DFT results

* wurtz-stannite CdLi$_2$SiS$_4$, Si monovacancy (VSi): HSE06 (remark: further charges may be stable) transition level (+2/0) above E$_v$ 1.59 eV, transition level (+2/0) below E$_c$ 2.28 eV, transition level (0/-2) above E$_v$ 1.95 eV, transition level (0/-2) below E$_c$ 1.91 eV, transition level (-2/-4) above E$_v$ 3.70 eV, transition level (-2/-4) below E$_c$ 0.17 eV
* Tm4O4(BO3)Cl (space group P21/c), interstitial O: HSE06 (remark: further charges may be stable; 4f levels left out) donor level (+1/0) above E$_v$ 0.16 eV, donor level (+1/0) below E$_c$ 6.38 eV, transition level (0/-2) above E$_v$ 2.63 eV, transition level (0/-2) below E$_c$ 3.90 eV